DFT results

Compound  Symmetry  System  Theory  Remark  E_vac − E_CBM [eV]
hexagonal Li2Ba2SbBi  P-6m2  (11-20) facet, 7.4 Å film  DFT (r2SCAN)  -  2.93
Ba(ClO4)2·3H2O  P63/m  (11-22) surface, ending in O over half a plane of H and 2 O, from the bulk band edges  DFT (r2SCAN)  -  1.74
tetragonal Cd4Te2SeS  I-42m  (102) facet, Cd4Te2SeS-terminated, with Cd4Te2SeS beneath, from the bulk band edges  r²SCAN+rVV10  -  4.76
monoclinic ZrCu2Te2S  C2/m  (20-1) facet, TeS-terminated, with Zr beneath, from the bulk band edges  DFT (r2SCAN)  -  4.12
trigonal InLaTeO6  P-31c  (10-12) facet, O-terminated, with 2 O beneath, from the bulk band edges  hybrid DFT (HSE06)  -  3.35
monoclinic TiPbO3  P2/c  (100) facet, terminated by a half-occupied layer of Pb, with O beneath, from the bulk band edges  hybrid DFT (HSE06)  -  1.59
trigonal GaSF  P3m1  2D form, 2 layers  TASK  doubtful  2.40
Ba2TaO3N  Cmcm  (011) surface, ending in Ba2TaO3N over Ba2TaO3N, from the bulk band edges  DFT (r2SCAN)  -  1.88